Computed values

Task: estimate the r2SCAN+rVV10 result for Bi2Sn2Te5 (space group P-3m1).
Answer: cell volume V (Z = 1) 305.0 Å³

Task: estimate the DFT-r2SCAN result for CoFe₂La₈ (space group #2).
Answer: volume of the unit cell 338.9 Å³ and number of formula units Z 1

Task: estimate the SCAN+rVV10 result for BiSeO (space group #139).
Answer: unit cell volume (12 atoms) 244.9 Å³

Q: What does SevenNet-l3i5 (machine-learned potential) give for Pb2ZnReO6 (space group I4/m)?
A: The unit cell volume is 262.1 Å³ and the number of formula units Z is 2.

Task: estimate the DFT-r2SCAN result for AlW₃V₄ (space group #47).
Answer: unit cell volume (Z = 1) 115.1 Å³ and volume per atom 14.39 Å³

Task: estimate the r2SCAN0 result for ilmenite-type MgGeO3 (space group R-3).
Answer: volume of the conventional unit cell (hexagonal axes, Z = 6) 283.8 Å³

Q: What does DFT-r2SCAN give for ReNaO₄ (space group #63)?
A: The unit cell volume is 393.1 Å³ and the number of atoms in the cell is 24.

Q: What does r2SCAN+rVV10 give for ZrSc₂As₂Se₂ (space group #12)?
A: The unit cell volume (14 atoms) is 327.0 Å³.

Q: What does DFT (LDA) give for Hf5ZrC3N3 (space group Cm)?
A: The volume of the conventional unit cell is 279.7 Å³ and the number of atoms in the cell is 24.

Task: estimate the DFT-r2SCAN result for CsIO3 (space group R3m).
Answer: volume of the conventional unit cell (hexagonal axes) 309.2 Å³ and number of formula units Z 3

Task: estimate the DFT-PBEsol result for WC-type TaC.
Answer: unit cell volume 22.63 Å³ and number of atoms in the cell 2

Task: estimate the EAM (force field) result for NiPd3Au3Al (space group C2/c) (remark: doubtful: it relaxed to a cell whose proportions differ from the given one's by over 8%).
Answer: cell volume 493.8 Å³ and number of formula units Z 4

Q: What does DFT-PBEsol give for Al₄Ni₃CoMn₈ (space group #215) (remark: doubtful)?
A: The unit cell volume is 183.7 Å³ and the number of formula units Z is 1.

Task: estimate the r2SCAN+U+rVV10 result for CrBaCl₄ (space group #12).
Answer: conventional cell volume (Z = 2) 344.2 Å³

Q: What does DFT-PBE give for BaSbS₂I (space group #15)?
A: The volume of the unit cell is 671.2 Å³ and the number of atoms in the cell is 20.

Q: What does DFT-PBEsol give for Al₂BP₃ (space group #156)?
A: The volume of the unit cell is 105.0 Å³ and the number of formula units Z is 1.